We ran r2SCAN+rVV10 with HSE06 band edges on Ni on As's site in InAsSe3 [C2/m] (in the growth that favours it most) (remark: further charges may be stable) and found that its E_form (EF at midgap) is 1.16 eV.
When Ba2ZnSnS5 [Cmc21] is calculated with r2SCAN+rVV10, the hole effective mass along [001] is 0.74 mₑ, the m*h,a is 1.3 mₑ and the hole effective mass along the b axis is 2.0 mₑ.
We ran r2SCAN meta-GGA on PbMgPuO6 [P-31c] and found that its NN Pu–O separation is 2.00 Å, its NN Mg–O separation is 2.09 Å and its NN Pb–O separation is 2.33 Å.
We ran HSE06+D3 on 312 MAX phase C2GeTi3 and found that its formation enthalpy is -1.04 eV atom⁻¹.